I5In4Tl (Immm) was studied in MACE-MPA-0 (machine-learned potential), where its bulk modulus equals 14 GPa.
Al3Ba2GaZn4 (P-4m2) was studied in DFT (r2SCAN), where its bulk modulus equals 52 GPa.
Within DFT (r2SCAN), PtTa (Pmma) is found to have a bulk modulus of 263 GPa.
TiO2 (titanium(IV) oxide) (C2/c) was studied in DFT (r2SCAN), where its bulk modulus equals 55 GPa. Experiment gives TiO2 (tetragonal) a bulk modulus of 210 GPa (single crystal, adiabatic, ultrasonic).